With r2SCAN, we obtain for Ba2Pt6CuSi (space group R-3m) a shear modulus G of 36.0 GPa, an E-modulus of 98.2 GPa, a lateral contraction ratio ν of 0.37, a crystallographic density Dx of 12.3 g/cc, a bulk modulus −V(∂P/∂V) of 122 GPa and an AU of 0.54.
With r²SCAN+rVV10, we obtain for C10H12BrNO3S (space group P2_1) a shear modulus G of 4.0 GPa, an E-modulus of 10.7 GPa, a lateral contraction ratio ν of 0.35, a crystallographic density Dx of 1.80 g/cc, a bulk modulus −V(∂P/∂V) of 11.4 GPa and an AU of 2.6.
With r²SCAN+rVV10, we obtain for AuGaSe2 (space group Cc) a shear modulus G of 17.5 GPa, an E-modulus of 45.1 GPa, a lateral contraction ratio ν of 0.29, a crystallographic density Dx of 7.41 g/cc, a bulk modulus −V(∂P/∂V) of 32.2 GPa and an AU of 2.2.
Calculations on CaLaCrTiO6 (space group Pc) with r2SCAN yield a shear modulus G of 103 GPa and an E-modulus of 262 GPa.
Calculations on Ca2Rh2In (space group P4/mbm) with r2SCAN yield a shear modulus G of 35.4 GPa, an E-modulus of 92.3 GPa, a lateral contraction ratio ν of 0.30, a crystallographic density Dx of 6.19 g/cc, a bulk modulus −V(∂P/∂V) of 77.0 GPa and an AU of 0.24.
With r2SCAN, we obtain for Hf2CBi (space group R-3m) a shear modulus G of 41 GPa and an E-modulus of 111 GPa.
With r²SCAN+U, we obtain for Ba2CaCoNb2F14 (space group C2/c) a shear modulus G of 21 GPa and an E-modulus of 57 GPa.
Calculations on ordered HfSe1.5S0.5 (space group P-3m1) with r²SCAN+rVV10 yield a shear modulus G of 25.0 GPa, an E-modulus of 60.8 GPa, a lateral contraction ratio ν of 0.21, a crystallographic density Dx of 7.05 g/cc, a bulk modulus −V(∂P/∂V) of 28.2 GPa and an AU of 4.4.
Calculations on HfTiCu (space group P4/mmm) with r2SCAN yield a shear modulus G of 58.7 GPa, an E-modulus of 153 GPa, a lateral contraction ratio ν of 0.30, a crystallographic density Dx of 9.51 g/cc, a bulk modulus −V(∂P/∂V) of 129 GPa and an AU of 0.48.
With r2SCAN, we obtain for HfFe2B2 (space group I4/mmm) a shear modulus G of 145 GPa, an E-modulus of 359 GPa, a lateral contraction ratio ν of 0.24, a crystallographic density Dx of 9.90 g/cc, a bulk modulus −V(∂P/∂V) of 231 GPa and an AU of 1.6.
With r2SCAN, we obtain for Sc2ReOs3 (space group P6_3/mmc) a shear modulus G of 55 GPa and an E-modulus of 155 GPa.
With r²SCAN+D4, we obtain for Bi2Sb2Te3 (space group R-3m) a shear modulus G of 20 GPa and an E-modulus of 50 GPa.
With r2SCAN, we obtain for zabuyelite (Li2CO3) (space group C2/c) a shear modulus G of 27 GPa and an E-modulus of 71 GPa.
With r2SCAN, we obtain for ZrTiSbP (space group P63mc) a shear modulus G of 74.7 GPa, an E-modulus of 186 GPa, a lateral contraction ratio ν of 0.24, a crystallographic density Dx of 6.17 g/cc, a bulk modulus −V(∂P/∂V) of 120 GPa and an AU of 0.63.
With r2SCAN, we obtain for Sr5Rh14B10 (space group Fmmm) a shear modulus G of 98.2 GPa, an E-modulus of 250 GPa, a lateral contraction ratio ν of 0.27, a crystallographic density Dx of 8.27 g/cc, a bulk modulus −V(∂P/∂V) of 183 GPa and an AU of 0.09.
With r2SCAN, we obtain for LiPt3B (space group P-62m) a shear modulus G of 53.0 GPa, an E-modulus of 146 GPa, a lateral contraction ratio ν of 0.38, a crystallographic density Dx of 14.5 g/cc, a bulk modulus −V(∂P/∂V) of 194 GPa and an AU of 2.1.